Simulation summary

DFT (r2SCAN) predicts that a (010)-oriented surface of orthorhombic molybdenum hemicarbide (outermost layer Mo₂C, subsurface Mo₂C) has an outward displacement of the outermost C atoms relative to the slab centre of 0.05 Å and an outward displacement of the outermost Mo atoms relative to the slab centre of -0.13 Å.
PBEsol+DMFT predicts that Y2Ru2Zn [Immm] has a max. long-lived d moment (PM state) of 0.187 Bohr magnetons, a maximum equal-time d-shell moment of 1.480 Bohr magnetons and an effective mass enhancement of 1.197.